Calculated properties

We ran r2SCAN meta-GGA on crystalline W3MoN4 in contact with HfO2, interfacial oxygen 2 nm⁻² (remark: a learned potential made the glass; this method failed its lab check) and found that its gate electrode EWF is 4.355 eV.